DFT results

* Hf₂TaNbGe₂ (Immm): PET-OMAD-S (machine-learned potential) unit cell volume 214.7 Å³, number of atoms in the cell 12
* Ca₆CuPd₂Au₃ (Cmmm): DFT (r2SCAN) unit cell volume 542.4 Å³, number of formula units Z 2
* Ti₂MoN₃ (Immm): DFT-PBEsol unit cell volume 113.5 Å³, number of formula units Z 2
* AuMgCu₂ (P4/mmm): hybrid DFT (HSE06) unit cell volume 59.16 Å³, number of formula units Z 1
* ZnTiO3 (I4/mcm): DFT (r2SCAN) unit cell volume 208.9 Å³, number of atoms in the cell 20
* TiHfCN (P4/mmm): PET-OMat-S (machine-learned potential) unit cell volume 44.22 Å³, number of atoms in the cell 4
* InAl₃N₃P (Pm): DFT (r2SCAN) unit cell volume 109.2 Å³, number of formula units Z 1
* SrSc₂NbO₆ (R32): PET-OMat-S (machine-learned potential) unit cell volume (hexagonal axes, Z = 3) 396.1 Å³
* A15 V₃Pd: DFT-PBEsol unit cell volume (8 atoms) 107.1 Å³
* Mg3Zn2Se5 (I4/mmm): DFT-PBEsol unit cell volume 390.0 Å³, number of atoms in the cell 20
* W₂NbS₅Te (P3m1): SCAN+rVV10 unit cell volume 176.2 Å³, number of atoms in the cell 9
* MgMoCl₆ (R3̄): hybrid DFT (HSE06) unit cell volume (hexagonal axes, Z = 3) 562.2 Å³
* ZnZr₄N₃ (P6₃/mmc): DFT (r2SCAN) unit cell volume 226.1 Å³, number of formula units Z 2
* manganese carbodiimide (R3̄m): r2SCAN+rVV10 unit cell volume (hexagonal axes, Z = 3) 134.9 Å³
* Zn₂STe (P4̄m2): PET-OMAD-S (machine-learned potential) unit cell volume (4 atoms) 93.49 Å³, volume per atom 23.37 Å³
* Pb3GeO6 (R-3): DFT (r2SCAN) unit cell volume (hexagonal axes) 396.6 Å³, number of formula units Z 3, volume per atom 13.22 Å³
* CdZn₃Ni₄Pd₂Pt₂O₁₆ (C2): r2SCAN+U unit cell volume 624.4 Å³, number of formula units Z 2, volume per atom 11.15 Å³
* Ni₃Ag₃Sn₂ (Pm): PET-OMat-S (machine-learned potential) unit cell volume (Z = 1) 129.7 Å³
* Sr₂PtAuGa₁₂ (I4/mmm): HISS unit cell volume 628.6 Å³, number of formula units Z 2
* A15 trimolybdenum silicide: PBE0 unit cell volume 114.4 Å³, number of atoms in the cell 8
* SrNiAgSi₂ (F222): vdW-DF-cx unit cell volume 363.5 Å³, number of formula units Z 4, volume per atom 18.17 Å³
* potassium dichloroiodate(I) (C2/c): DFT-PBEsol unit cell volume (Z = 4) 598.4 Å³
* Ag₂UO₄ (I4/mmm): DFT (r2SCAN) unit cell volume (Z = 2) 215.3 Å³
* KTaSi₂O₇ (P4/mbm): DFT (r2SCAN) unit cell volume (Z = 4) 611.6 Å³
* LiPdAl₂ (Fm3̄m): DFT-PBEsol unit cell volume (16 atoms) 221.2 Å³
* Ca₃Fe₆Sn₂O₁₆ (Pm): r2SCAN+U unit cell volume (27 atoms) 308.9 Å³
* CoAgCu2 (Pmm2): PET-OMat-S (machine-learned potential) unit cell volume (4 atoms) 52.89 Å³, volume per atom 13.22 Å³
* Re₃SnS₄Te₄ (R3m): DFT (r2SCAN) unit cell volume (hexagonal axes, 36 atoms) 898.4 Å³
* ScMgAu (P6₃/mmc): DFT (r2SCAN) unit cell volume 117.6 Å³, number of atoms in the cell 6
* NaCuCd (Imma): DFT (r2SCAN) unit cell volume 233.2 Å³, number of atoms in the cell 12
* AgAlSTe (I2₁2₁2₁): PET-OMAD-S (machine-learned potential) unit cell volume (16 atoms) 398.5 Å³
* LiLuF4 (I41/a): DFT (r2SCAN) unit cell volume 274.3 Å³, number of formula units Z 4